Simulation summary

orthorhombic La3GaOS5 [Pnma]
functional: DFT-r2SCAN
electron Frohlich coupling: 1.51
electron polaron binding: 58 meV
electron polaron mass: 0.71 m_e
hole Frohlich coupling: 1.82
hole polaron binding: 70 meV
hole polaron mass: 1.1 m_e

YIn(PO$_{4}$)$_{2}$ [I$\bar{4}$m2]
functional: DFT-r2SCAN
electron Frohlich coupling: 2.25
electron polaron binding: 153 meV
electron polaron mass: 0.84 m_e
hole Frohlich coupling: 5.70
mean longitudinal polar phonon: 66 meV

pyrite-type SnO$_{2}$
functional: DFT-r2SCAN
electron Frohlich coupling: 1.09
electron polaron binding: 63 meV
electron polaron mass: 0.22 m_e
hole Frohlich coupling: 4.88
hole polaron binding: 299 meV
mean longitudinal polar phonon: 57 meV

Y$_{2}$SiO$_{5}$ [Pnma]
functional: DFT-r2SCAN
electron Frohlich coupling: 2.80
electron polaron binding: 181 meV
electron polaron mass: 1.0 m_e
mean longitudinal polar phonon: 62 meV